Q: What does r²SCAN give for trigonal NbSe₂Te₂W (P3m1) (remark: doubtful: the average over energy may be far from the value at the Fermi level itself, and can even change the other way)?
A: The electronic density of states near the Fermi level (within about 0.4 eV) is 0.443 states/eV per atom.